{"compound": "CsNaPdP2", "space_group": "C2/m, No. 12", "method": "r2SCAN+rVV10", "min. optical phonon freq. (Γ point) [cm^-1]": 27, "top of the phonon spectrum at Γ with the LO–TO correction applied [cm^-1]": 527}
{"compound": "TlSbP2Se6", "space_group": "P21", "method": "r2SCAN+rVV10", "min. optical phonon freq. (Γ point) [cm^-1]": 32, "top of the phonon spectrum at Γ with the LO–TO correction applied [cm^-1]": 514, "mean infrared-active phonon frequency [cm^-1]": 55}